Simulation summary

Q: What does r2SCAN give for TlNpO3(TeO3) (space group P1, #1)?
A: The cell volume V is 171.2 Å³, the number of formula units Z is 1 and the volume per atom is 19.02 Å³.

Task: estimate the PBE result for Ti4O5 (space group I4/m, #87).
Answer: cell volume V 183.4 Å³ and number of formula units Z 2